DFT results

Task: estimate the DFT (r2SCAN) result for LaPt₂GaAl (space group I4̄m2).
Answer: interband ε2 (3 eV) 11 and interband ε2 (5 eV) 7.1

Q: What does DFT (r2SCAN) give for Co₂Ag₃Cu₃ (space group Amm2)?
A: The formation energy is 0.2 eV per atom.